{"compound": "Rb3BAs2", "space_group": "C2/c", "method": "r²SCAN+rVV10", "magnetic moment [μB/atom]": 0.0}
{"compound": "ZrMoP", "space_group": "P-62m", "method": "GGA-PBEsol", "remark": "doubtful", "near-Fermi-level density of states (DOS, window half-width ≈ 0.2 eV) [states/eV per atom]": 0.394}
{"compound": "Mn2CrF6", "space_group": "C2/m", "method": "r²SCAN+U", "largest atomic magnetic moment [Bohr magnetons]": 4.22, "magnetization [T]": 0.61, "E(lowest non-FM order) − E(FM) [meV per magnetic atom]": -8}
{"compound": "ScInN2", "space_group": "P-4m2", "method": "GGA-PBEsol", "softest optical mode frequency at q = 0 (negative if unstable) [cm^-1]": 159.7, "mean clamped-ion dielectric constant": 6.874, "n_avg (long-wavelength limit, mean over directions)": 2.622}
{"compound": "lutetium triiodide", "space_group": "R-3", "method": "DD-RSH-CAM with spin-orbit coupling", "theoretical energy by which the lowest direct gap exceeds the band gap with the DD-RSH-CAM functional [eV]": 0.37}
{"compound": "VWF6", "space_group": "R-3", "method": "r²SCAN+U", "mass density [g cm⁻³]": 5.32}
{"compound": "rhombohedral Al4C3", "space_group": "R-3m", "method": "r²SCAN", "theoretical VBM–CBM gap [eV]": 1.7, "observed": "band gap = 3.0 eV (approximate value)"}
{"compound": "Na2PdH6", "space_group": "Fm-3m", "system": "start: HSE06", "method": "GW (G0W0@HSE06)", "theoretical VBM–CBM gap [eV]": 5.5}
{"compound": "BaSn(BO3)2", "space_group": "R-3", "method": "r²SCAN", "formation energy from the elements [eV atom⁻¹]": -2.6}
{"compound": "YBeB4", "space_group": "Pbam", "method": "r²SCAN", "magnetic moment [μB/atom]": 0.0}
{"compound": "KLiZn2Bi2", "space_group": "P-3m1", "system": "temperature: 300", "method": "a constant relaxation time in r²SCAN with spin-orbit coupling", "Seebeck coefficient S at 300 K and zero doping [μV K⁻¹]": -47}
{"compound": "CeIr2ZnSi", "space_group": "P4/nmm", "method": "GGA-PBE", "largest atomic magnetic moment [Bohr magnetons]": 0.49, "magnetization [T]": 0.08, "magnitude of the spin polarization at the Fermi level [%]": 46, "E(lowest non-FM order) − E(FM) [meV per magnetic atom]": 1.3}
{"compound": "Ca2PdO3", "space_group": "Immm", "method": "GGA-PBEsol", "incompressibility [GPa]": 124}
{"compound": "SrLuCuSe3", "space_group": "Cmcm", "method": "r²SCAN", "mass density [g cm⁻³]": 6.56, "formation energy with respect to competing phases [meV atom⁻¹]": -31, "cohesive energy per atom [eV atom⁻¹]": 4.69}
{"compound": "Sn4Sb3", "space_group": "C2/m", "method": "r²SCAN+rVV10", "volume per atom [Å³ per atom]": 29}
{"compound": "zinc-blende beryllium monosulfide", "space_group": "F-43m", "system": "[111] axis strained uniaxially by +2.4%", "method": "GGA-PBEsol", "softest optical mode frequency at q = 0 (negative if unstable) [cm^-1]": 548.7, "average lattice thermal conductivity at 300 K [W/m-K]": 152.8, "lattice contribution to the thermal conductivity normal to the c axis at 300 K [W/m-K]": 157.6, "c-axis lattice thermal conductivity at 300 K [W/m-K]": 143.2, "directionally averaged lattice thermal conductivity at 300 K without isotope scattering [W/m-K]": 166.3}
{"compound": "HfAs", "space_group": "Fm-3m", "method": "r²SCAN", "magnetic moment [μB/atom]": 0.0}
{"compound": "Nb2TiC3", "space_group": "P-3m1", "method": "GGA-PBEsol", "near-Fermi-level density of states (DOS, window half-width ≈ 0.2 eV) [states/eV per atom]": 0.334, "G_VRH [GPa]": 211.0, "aggregate Young's modulus Y (VRH) [GPa]": 513.2, "elastic constant C11 [GPa]": 577.5, "elastic constant C12 [GPa]": 150.1, "elastic constant C13 [GPa]": 180.6}
{"compound": "lanthanum metaborate", "space_group": "P21", "method": "HSE06", "theoretical direct gap E_g^dir [eV]": 7.20}
{"compound": "TlErTe2", "space_group": "R-3m", "method": "r²SCAN+rVV10", "mass density [g cm⁻³]": 7.74, "formation energy with respect to competing phases [meV atom⁻¹]": -52, "observed": "density = 7.58 g/cm³ (α-NaFeO2 type, X-ray density)"}
{"compound": "Hg2Pt3O8", "space_group": "R-3m", "method": "r²SCAN", "mass density [g cm⁻³]": 10.63, "formation energy with respect to competing phases [meV atom⁻¹]": -3, "cohesive energy per atom [eV atom⁻¹]": 3.70}
{"compound": "HgZnBe2Te4", "space_group": "I-4", "method": "r²SCAN+rVV10", "remark": "without LO-TO splitting", "ω_max(Γ) [cm^-1]": 471}
{"compound": "RuIr", "space_group": "P-6m2", "method": "WC", "near-Fermi-level density of states (DOS, window half-width ≈ 0.2 eV) [states/eV per atom]": 0.879}
{"compound": "HfBr2F2", "space_group": "I4/mmm", "method": "r²SCAN+D4", "mass density [g cm⁻³]": 4.72, "formation energy with respect to competing phases [meV atom⁻¹]": 66}